First-principles data

[r2SCAN+rVV10] Si4TeS2 (Pmn2_1), temperature: 300: κL along c at 300 K (r2SCAN-BTE) = 17.61 W/(m·K)
[DFT (r2SCAN)] LaSbSiO6 (P6_322), temperature: 300: κL along c at 300 K (r2SCAN-BTE) = 10.29 W/(m·K)
[DFT (r2SCAN)] monoclinic Cu2GeS3, temperature: 300: κL along c at 300 K (r2SCAN-BTE) = 6.11 W/(m·K); vs experimental value: thermal conductivity 1.2 W/(m K) (polycrystal, 298 K)
[r2SCAN+rVV10] antifluorite Be2C, temperature: 300: κL along c at 300 K (r2SCAN-BTE) = 112.60 W/(m·K); vs experimental value: thermal conductivity 21 W/(m K) (cubic, 293 K)
[DFT (r2SCAN)] Pb4Sn2Sb2O13 (C2221), temperature: 300: κL along c at 300 K (r2SCAN-BTE) = 1.42 W/(m·K)
[r2SCAN+rVV10] NaCaTmS3 (Imm2), temperature: 300: κL along c at 300 K (r2SCAN-BTE) = 4.31 W/(m·K)
[DFT (r2SCAN)] LaAsO4 (I4_1/amd), temperature: 300: κL along c at 300 K (r2SCAN-BTE) = 11.71 W/(m·K)